First-principles data

When wurtz-kesterite Li2CoSnS4 (temperature: 300 K) is calculated with r²SCAN, the lattice thermal conductivity κL of an individual 100 nm crystallite along the a axis is 4.8 W m-1 K-1, the b-axis κph within one 100 nm crystallite is 4.0 W m-1 K-1 and the κL ∥ c (within one 100 nm grain) is 4.2 W m-1 K-1. When Ta2Ir2InSb in I-42d, no. 122 (temperature: 600 K) is calculated with r²SCAN, the lattice thermal conductivity κL of an individual 100 nm crystallite along the a axis is 5.4 W m-1 K-1, the b-axis κph within one 100 nm crystallite is 5.4 W m-1 K-1 and the κL ∥ c (within one 100 nm grain) is 4.9 W m-1 K-1. When BaNdGaO4 in P212121, no. 19 (temperature: 600 K) is calculated with r²SCAN, the lattice thermal conductivity κL of an individual 100 nm crystallite along the a axis is 1.5 W m-1 K-1, the b-axis κph within one 100 nm crystallite is 1.4 W m-1 K-1 and the κL ∥ c (within one 100 nm grain) is 1.5 W m-1 K-1. When YGaTeO6 in P-31c, no. 163 (temperature: 300 K) is calculated with r²SCAN, the lattice thermal conductivity κL of an individual 100 nm crystallite along the a axis is 7.1 W m-1 K-1, the b-axis κph within one 100 nm crystallite is 7.1 W m-1 K-1 and the κL ∥ c (within one 100 nm grain) is 5.8 W m-1 K-1. When K3Tm(PO4)2 in P21/m, no. 11 (temperature: 300 K) is calculated with r²SCAN, the lattice thermal conductivity κL of an individual 100 nm crystallite along the a axis is 0.86 W m-1 K-1, the b-axis κph within one 100 nm crystallite is 1.4 W m-1 K-1 and the κL ∥ c (within one 100 nm grain) is 1.3 W m-1 K-1. When SrPdVO5 in P-1, no. 2 (temperature: 600 K) is calculated with r²SCAN, the lattice thermal conductivity κL of an individual 100 nm crystallite along the a axis is 1.6 W m-1 K-1, the b-axis κph within one 100 nm crystallite is 1.7 W m-1 K-1 and the κL ∥ c (within one 100 nm grain) is 2.6 W m-1 K-1. We ran r²SCAN on NaNbO2 in P63/mmc, no. 194 (temperature: 600 K) and found that its lattice thermal conductivity κL of an individual 100 nm crystallite along the a axis is 14 W m-1 K-1, its b-axis κph within one 100 nm crystallite is 14 W m-1 K-1 and its κL ∥ c (within one 100 nm grain) is 2.8 W m-1 K-1. When IrIn3 in Pnma (at 600 K) is calculated with r²SCAN (remark: metallic, and in good metals electrons carry most of the heat; the lattice part leaves out scattering by electrons, so may be too high), the lattice thermal conductivity κL of an individual 100 nm crystallite along the a axis is 0.87 W m-1 K-1, the b-axis κph within one 100 nm crystallite is 1.1 W m-1 K-1 and the κL ∥ c (within one 100 nm grain) is 0.87 W m-1 K-1.